Computed values

CaSnB in P-6m2 was studied in r2SCAN meta-GGA, where its field gradient Vzz (Ca) equals 1.08 ×10²¹ V/m², its field gradient's asymmetry (Ca) equals 0.00, its quadrupole coupling size (Ca) equals 1.06 MHz, its highest NQR line (Ca) equals 0.228 MHz, its field gradient Vzz (B) equals -0.08 ×10²¹ V/m² and its field gradient's asymmetry (B) equals 0.00.